Computed values

CrHfNbO6 in P42nm, No. 102; r²SCAN+U and HSE06; C11: 285 GPa; C12: 197 GPa; C13: 156 GPa; C33: 463 GPa; C44: 109 GPa; C66: 218 GPa